Simulation summary

We ran PET-OMat-S (machine-learned potential) on ordered Hf₂Mo₀.₅W₀.₅Pb in No. 123 (remark: doubtful: it relaxed to a cell whose proportions differ from the given one's by over 8%) and found that its unit-cell volume (8 atoms) is 168.8 Å³. When HfPbO₄ in No. 65 is calculated with HSE, the unit-cell volume is 157.1 Å³, the number of formula units Z is 2 and the volume per atom is 13.09 Å³. We ran r2SCAN+D4 on α-Bi₂O₂(SeO₃) in No. 39 and found that its unit-cell volume (64 atoms) is 1016 Å³. When MgO in Pm-3m is calculated with MACE-MPA-0 (machine-learned potential), the unit-cell volume is 18.26 Å³ and the number of atoms in the cell is 2. We ran DFT-LDA on ScIn₃N₄ in No. 215 and found that its unit-cell volume is 119.6 Å³ and its number of formula units Z is 1. We ran SevenNet-0 (machine-learned potential) on FePtPd₃Ni₃ in No. 25 and found that its unit-cell volume (8 atoms) is 107.4 Å³. When CsTi2AsTe2 in P4/mmm is calculated with r²SCAN, the unit-cell volume is 188.3 Å³ and the number of atoms in the cell is 6. When ScNb2O2N3 in Cmcm is calculated with r²SCAN, the unit-cell volume is 416.0 Å³ and the number of atoms in the cell is 32. We ran r2SCAN+D3(BJ)-ATM on NaInH₄ in No. 63 and found that its unit-cell volume is 347.8 Å³ and its number of atoms in the cell is 24. We ran r²SCAN on NbRh2 in Cmmm and found that its unit-cell volume (12 atoms) is 179.0 Å³. We ran HSE on InAl₃As₄ in No. 215 and found that its unit-cell volume is 193.3 Å³ and its number of formula units Z is 1. We ran GGA-PBEsol on Co₇Pd in No. 187 and found that its unit-cell volume is 88.40 Å³ and its number of atoms in the cell is 8. When rock salt-derived Mg₂NbN₃ in No. 12 is calculated with HSE, the unit-cell volume (24 atoms) is 247.7 Å³ and the volume per atom is 10.32 Å³. We ran r²SCAN on In₂BiSb in No. 99 (remark: doubtful: it relaxed to a cell whose proportions differ from the given one's by over 8%) and found that its unit-cell volume is 123.4 Å³ and its number of atoms in the cell is 4. When Al₅NP₂As₂ in No. 160 is calculated with GFN1-xTB (tight binding), the unit-cell volume (hexagonal axes) is 591.8 Å³, the number of formula units Z is 3 and the volume per atom is 19.73 Å³. We ran MACE-MPA-0 (machine-learned potential) on NaSbS₂ in No. 166 and found that its unit-cell volume (hexagonal axes) is 282.3 Å³, its number of formula units Z is 3 and its volume per atom is 23.53 Å³. When Ca2Pt4InSb3 in P-4m2 is calculated with r²SCAN, the unit-cell volume (10 atoms) is 223.1 Å³ and the volume per atom is 22.31 Å³. We ran r2SCAN+SOC on Ti4Ga3Al in Pmm2 and found that its unit-cell volume is 127.8 Å³, its number of formula units Z is 1 and its volume per atom is 15.98 Å³. When rutile-type NiF₂ is calculated with revPBE+D3 (remark: D3 may have made this false), the unit-cell volume (Z = 2) is 69.06 Å³. We ran PET-MAD-S 1.6 (machine-learned potential) on LaAuZnSb₂ in No. 156 and found that its unit-cell volume is 138.4 Å³, its number of atoms in the cell is 5 and its volume per atom is 27.68 Å³. When Ba₂IrI₂ in No. 166 is calculated with vdW-DF3-opt2, the unit-cell volume (hexagonal axes, Z = 3) is 626.2 Å³. When AlAuF₆ in No. 148 is calculated with SevenNet-l3i5 (machine-learned potential), the unit-cell volume (hexagonal axes) is 304.4 Å³, the number of formula units Z is 3 and the volume per atom is 12.69 Å³. When Lu₃V₃Sb₄ in No. 220 is calculated with GGA-PBE, the unit-cell volume is 1003 Å³, the number of formula units Z is 4 and the volume per atom is 25.08 Å³. When LiAuO₂ in No. 63 is calculated with r²SCAN, the unit-cell volume (16 atoms) is 200.8 Å³ and the volume per atom is 12.55 Å³.